tetragonal Cu$_2$BrCl [P-4m2] by DFT-LDA => unit-cell volume 78.53 Å³, number of formula units Z 1
tetragonal Ra$_8$SnO$_6$ [I4/mmm] by r2SCAN meta-GGA => unit cell volume (60 atoms) 1709 Å³
monoclinic HfTaO$_4$ [P2$_1$/c] by MACE-MPA-0 (machine-learned potential) => volume of the conventional unit cell (Z = 2) 148.1 Å³
orthorhombic Nb$_2$CTe [Imm2] by PET-OMAD-S (machine-learned potential) => volume of the unit cell 130.1 Å³, number of formula units Z 2
hexagonal RbCsSc$_2$Se$_4$ [P-6m2] by DFT (PBEsol) => unit cell volume 218.1 Å³, number of formula units Z 1, volume per atom 27.26 Å³
cubic Ba$_2$AgReO$_6$ [Fm-3m] by r2SCAN meta-GGA => unit-cell volume 601.6 Å³, number of atoms in the cell 40, volume per atom 15.04 Å³
cubic ZrGa$_7$ [Fm-3m] by r2SCAN meta-GGA => volume of the unit cell (Z = 4) 562.6 Å³
trigonal KLaMg$_4$Zn$_{12}$N$_{12}$ [P312] by r2SCANh => volume of the unit cell (Z = 1) 351.0 Å³
orthorhombic Mg$_3$ScS$_4$ [Cmmm] by r2SCAN+rVV10 => volume of the unit cell 281.0 Å³, number of formula units Z 2, volume per atom 17.56 Å³
trigonal Tl$_3$Mg$_2$OsO$_9$ [P-3c1] by HSE06 hybrid DFT => unit-cell volume 354.0 Å³, number of atoms in the cell 30
Zn5S4Te [R3m] by DFT (PBEsol) => cell volume V (hexagonal axes) 623.9 Å³, number of formula units Z 3
trigonal Mg$_2$GeO$_4$ (magnesium orthogermanate) [P-3m1] by PET-MAD-S 1.6+D3(BJ) (machine-learned potential) => volume of the unit cell 151.5 Å³, number of atoms in the cell 14
monoclinic HfPtP$_2$Cl$_2$ [P2/m] by MACE-MPA-0 (machine-learned potential) => volume of the conventional unit cell (6 atoms) 121.7 Å³
rhombohedral Sc$_6$TeO$_{12}$ [R-3] by r2SCAN meta-GGA => volume of the conventional unit cell (hexagonal axes) 647.7 Å³, number of atoms in the cell 57, volume per atom 11.36 Å³
Pb3STe2 [P-3m1] by DFT (PBEsol) => volume of the unit cell 183.9 Å³, number of atoms in the cell 6, volume per atom 30.65 Å³
rhombohedral Ag$_8$In$_3$Bi [R3m] by PET-MAD-S 1.6 (machine-learned potential) => cell volume V (hexagonal axes, 36 atoms) 737.9 Å³
alpha-quartz silica by rev-vdW-DF2 => unit cell volume (9 atoms) 111.2 Å³, volume per atom 12.36 Å³
orthorhombic Ca$_2$CuO$_3$ (dicalcium cuprate) [Immm] by optB86b-vdW => volume of the conventional unit cell (12 atoms) 148.8 Å³
orthorhombic ordered ZnS$_{0.75}$Te$_{0.25}$ [Pmm2] by rVV10 => volume of the conventional unit cell 179.1 Å³, number of atoms in the cell 8
orthorhombic Ge$_2$ZrHfO$_6$ [Amm2] by r2SCAN meta-GGA => unit-cell volume 279.1 Å³, number of formula units Z 2
Ag3Cl2F [I4/mmm] by DFT (PBE) => conventional cell volume 242.7 Å³, number of atoms in the cell 12
Zr2Pd7 [C2/m] by EAM (force field) => volume of the unit cell 304.1 Å³, number of formula units Z 2
α-niobium dioxide by LAK => unit cell volume (96 atoms) 1160 Å³
triclinic Sm$_3$Re$_2$O$_9$ [P-1] by r2SCAN meta-GGA => volume of the conventional unit cell 362.6 Å³, number of formula units Z 2
Ba2AgN [R3m, no. 160] by PET-MAD-S 1.6+D3(BJ) (machine-learned potential) => volume of the conventional unit cell (hexagonal axes, Z = 3) 337.9 Å³
orthorhombic CsH$_2$PO$_4$ (cesium dihydrogen phosphate) [Fdd2] by r2SCAN meta-GGA => volume of the conventional unit cell 950.4 Å³, number of atoms in the cell 64, volume per atom 14.85 Å³
trigonal Li$_2$Mg$_3$VMo$_6$N$_{12}$ [P-31m] by r2SCAN meta-GGA => conventional cell volume (24 atoms) 225.1 Å³
orthorhombic Ba$_3$Si$_2$Ge$_2$ [Immm] by HSE06 hybrid DFT => unit-cell volume (14 atoms) 410.3 Å³, volume per atom 29.31 Å³
cubic RhCoInAl [F-43m] by DFT (PBEsol) => volume of the conventional unit cell (16 atoms) 223.7 Å³
Ta3TiC4 [Pmmm] by HSE06 hybrid DFT => cell volume 86.17 Å³, number of atoms in the cell 8
rhombohedral RaSrBiI [R3m] by r2SCAN+rVV10 => unit-cell volume (hexagonal axes) 541.9 Å³, number of atoms in the cell 12
RbCd2AsS [I-4m2] by PET-OMAD-S (machine-learned potential) => unit cell volume 313.2 Å³, number of formula units Z 2